Simulation summary

Formula & Symmetry & Functional & Average unscreened plasma frequency [eV] \\
\hline
Mn₃Al₄ & Immm, orthorhombic & r2SCAN, from the Fermi surface & 3.12 \\
Chevrel-phase YMo₆S₈ & R3̄, rhombohedral & r2SCAN, from the Fermi surface & 1.48 \\